| Compound | Symmetry | Theory | Result |
|---|---|---|---|
| NiAs-type vanadium phosphide | P6_3/mmc, hexagonal | DFT-r2SCAN | 3d orbital population per V atom (occupied states) 4.0; vanadium 3d band centre (filled states only, Fermi level at zero) -2.21 eV; 3p orbital population per P atom (occupied states) 3.7; phosphorus 3p band centre (filled states only, Fermi level at zero) -3.99 eV |
| Cr3Nb2Si | R-3m, rhombohedral | DFT-r2SCAN | 4d orbital population per Nb atom (occupied states) 4.2; niobium 4d band centre (filled states only, Fermi level at zero) -2.28 eV; 3d orbital population per Cr atom (occupied states) 5.2; chromium 3d band centre (filled states only, Fermi level at zero) -2.08 eV; 3p orbital population per Si atom (occupied states) 2.9; silicon 3p band centre (filled states only, Fermi level at zero) -4.10 eV |
| TiHfGe | P-62m, hexagonal | DFT-r2SCAN | 5d orbital population per Hf atom (occupied states) 3.2; hafnium 5d band centre (filled states only, Fermi level at zero) -1.79 eV; 3d orbital population per Ti atom (occupied states) 2.9; titanium 3d band centre (filled states only, Fermi level at zero) -1.37 eV; 4s orbital population per Ge atom (occupied states) 1.3; germanium 4s band centre (filled states only, Fermi level at zero) -9.15 eV |
| Al3Ga2Ag8 | C2/m, monoclinic | DFT-r2SCAN | 4d orbital population per Ag atom (occupied states) 9.8; silver 4d band centre (filled states only, Fermi level at zero) -5.32 eV; 4s orbital population per Ga atom (occupied states) 1.3; gallium 4s band centre (filled states only, Fermi level at zero) -6.89 eV; 4p orbital population per Ga atom (occupied states) 2.6; gallium 4p band centre (filled states only, Fermi level at zero) -3.46 eV |